r²SCAN+rVV10 run on Y2GeSe4 (Fd-3m) finished: c_V(298 K) = 0.297 kJ/(kg K)
optB86b-vdW run on MnSn6 (Cmcm) finished: total magnetic moment per atom = 0.5 Bohr magnetons per atom
HSE06 hybrid DFT run on NaAlTe2 (I4/mcm) finished: average volume per atom = 29 A^3/atom
the study of a defect (r²SCAN, against HSE06's band edges) run on Ba5V3O12F (P63/m), interstitial H finished: energy of formation of the defect with the Fermi energy at the gap centre, in the growth limit that favours it = 0.76 eV
r²SCAN+rVV10 run on trigonal Al₃Cu₂PdZr₃ (#157), neutral zirconium on the copper site (ZrCu), 27-atom cell finished: density of states N(E) averaged over approximately E_F ± 0.4 eV = 0.571 states/eV per atom
r2SCAN meta-GGA run on monoclinic Pr₃Si₂O₇Cl₃ (#4), at 300 K finished: 50% quantile of the κ_L-weighted phonon frequency distribution = 42 cm^-1, 90% quantile of the κ_L-weighted phonon frequency distribution = 166 cm^-1
r2SCAN meta-GGA run on tetragonal ordered Na₀.₅Li₀.₅CuF₄ (#97) finished: principal component of the electric field gradient at the fluorine site = 20.4 ×10²¹ V/m², quadrupole asymmetry parameter for fluorine = 0.15
HSE06 hybrid DFT run on Ba2CdTe3 (Pnma) finished: calculated bandgap energy = 2.2 eV
r²SCAN+D3(BJ) run on triclinic GaSeS (#2) finished: compression modulus = 33 GPa
r²SCAN+rVV10 with HSE06 band edges run on monoclinic As₂Se₃ (diarsenic triselenide) (#12), arsenic self-interstitial (Asᵢ), in the growth that favours it most (remark: further charges may be stable) finished: formation energy at the VBM for charge state +3 = 0.21 eV, formation energy at the VBM for charge state +2 = 1.12 eV, formation energy at the VBM for charge state +1 = 1.84 eV
r2SCAN meta-GGA run on orthorhombic Ag₅AsO₄F₂ (#38) finished: hydrostatic pressure coefficient of the energy gap = -4.0 meV/GPa, calculated slope of E_g versus the natural logarithm of volume = 0.25 eV, calculated a_V (lowest direct gap) = 1.06 eV, modulus of hydrostatic compression = 62.3 GPa
r2SCAN meta-GGA run on hexagonal GaScY (#189) finished: volume dependence of the magnetic moment, ∂ln m/∂ln V = 0.21, modulus of hydrostatic compression = 68.5 GPa
r²SCAN+rVV10 run on RhSb3 (Im-3) finished: mass density = 7.79 g/cm^3, E_hull (compound itself excluded from the hull) = -53 meV/atom, cohesive energy (E_coh) = 3.99 eV per atom, DOS at E_F = 0.00 per eV per atom [expt.: density 7.96 g/cm³ (X-ray density)]
r²SCAN with HSE06 band edges run on trigonal ordered Mg₀.₂Zn₀.₈S (#156), sulfur-site vacancy (VS), site 1a at 0 0 0.13, in the growth that favours it most finished: formation energy at the VBM for charge state +2 = -1.41 eV, formation energy at the VBM for charge state +1 = 0.81 eV, formation energy at the VBM for charge state 0 = 2.16 eV, formation energy at the VBM for charge state -1 = 5.28 eV, formation energy at the VBM for charge state -2 = 8.62 eV
r2SCAN meta-GGA run on cubic TiNa₈As₄ (#227) finished: Na RMS displacement per axis at 298 K = 0.152 Å, Ti RMS displacement per axis at 298 K = 0.095 Å, As RMS displacement per axis at 298 K = 0.110 Å
r2SCAN meta-GGA run on orthorhombic CoFe₇ (#47) finished: principal component of the electric field gradient at the cobalt site = 1.02 ×10²¹ V/m², quadrupole asymmetry parameter for cobalt = 0.44, absolute value of eQV_zz/h at the cobalt nucleus = 10.4 MHz, highest nuclear quadrupole resonance frequency of cobalt = 2.18 MHz